Calculated properties

PET-OMAD-S (machine-learned potential) run on Ir₅MoTi₄ [P4/mmm, no. 123] finished: unit cell volume = 145.6 Å³, number of formula units Z = 1
DFT-r2SCAN run on B₃Ru₇ [P6₃mc, no. 186] finished: unit cell volume = 226.6 Å³, number of atoms in the cell = 20
PET-OMAD-S (machine-learned potential) run on Cu₂Ga₄In [C2/m, no. 12] finished: unit cell volume = 236.5 Å³, number of formula units Z = 2, volume per atom = 16.89 Å³
PBE+U run on manganese(II) oxide [Pbca, no. 61] finished: unit cell volume (Z = 8) = 233.9 Å³, volume per atom = 14.62 Å³
r2SCAN+rVV10 run on YCu5S4 [P21/c] finished: unit cell volume (40 atoms) = 666.0 Å³, volume per atom = 16.65 Å³
rev-vdW-DF2 run on ordered GeS₁.₂₅Te₀.₇₅ [P3m1, no. 156] finished: unit cell volume (12 atoms) = 271.0 Å³, volume per atom = 22.59 Å³
HSEsol run on rock-salt rubidium iodide [Fm3̄m, no. 225] finished: unit cell volume = 389.5 Å³, number of formula units Z = 4, volume per atom = 48.69 Å³
DFT-r2SCAN run on K2CoMnS4 [P2/m] finished: unit cell volume (Z = 1) = 158.1 Å³
DFT-PBEsol run on AgBa₂CuP₂ [P6̄m2, no. 187] finished: unit cell volume = 143.1 Å³, number of formula units Z = 1
r2SCAN+rVV10 run on ScZrS2 [R-3m] finished: unit cell volume (hexagonal axes) = 210.8 Å³, number of formula units Z = 3
DFT-PBEsol run on Co₄FeNi₃ [P4̄m2, no. 115] finished: unit cell volume = 83.80 Å³, number of formula units Z = 1
DFT-PBE run on C₅Hf₂Ta₃ [R3̄m, no. 166] finished: unit cell volume (hexagonal axes) = 351.3 Å³, number of formula units Z = 3, volume per atom = 11.71 Å³